Within MACE-MPA-0 (machine-learned potential), ScZrAl4 (F-43m) is found to have a unit-cell volume (24 atoms) of 430.9 Å³.
SnSiO4 (P2) was studied in rigid-ion Morse (force field), where its unit-cell volume (18 atoms) equals 265.7 Å³.
Within HSE06 hybrid DFT, Mg2Zn2Se3Te (R3m) is found to have a unit-cell volume (hexagonal axes) of 629.5 Å³ and a number of formula units Z of 3.
Within r2SCAN meta-GGA, PtCu2 (Fm-3m) is found to have a unit-cell volume of 188.8 Å³, a number of atoms in the cell of 12 and a volume per atom of 15.73 Å³.
Within DFT (PBEsol), ZrTi3 (P6_3/mmc) is found to have a unit-cell volume of 145.0 Å³ and a number of atoms in the cell of 8.
CeCuSb2 (P4/nmm) was studied in PET-OMat-S (machine-learned potential), where its unit-cell volume equals 189.6 Å³ and its number of atoms in the cell equals 8.
Lu2TeS2 (Immm) was studied in r2SCAN meta-GGA, where its unit-cell volume equals 281.7 Å³ and its number of formula units Z equals 2.
Within DFT (PBEsol), RbScSbH (P3m1) is found to have a unit-cell volume (4 atoms) of 120.7 Å³.
Within DFT (PBEsol), HfSi3O8 (P3) is found to have a unit-cell volume of 222.3 Å³ and a number of formula units Z of 1.
Within MACE-MPA-0 (machine-learned potential), In2STe2 (I4_1md) is found to have a unit-cell volume (20 atoms) of 842.8 Å³.
Within HSEsol, Be2SiO4 (I-42d) is found to have a unit-cell volume (Z = 4) of 222.6 Å³ and a volume per atom of 7.950 Å³.
Within r2SCAN+rVV10, GeAs2S5 (Pnna) is found to have a unit-cell volume of 770.6 Å³ and a number of atoms in the cell of 32.